First-principles data

Q: What does r2SCAN+rVV10 give for Mg4KAs3 (space group R-3m)?
A: The volume of the conventional unit cell (hexagonal axes) is 594.7 Å³, the number of formula units Z is 3 and the volume per atom is 24.78 Å³.

Q: What does PET-OMat-S (machine-learned potential) give for AlGa5PNAs4 (space group Cm)?
A: The unit cell volume is 500.5 Å³ and the number of formula units Z is 2.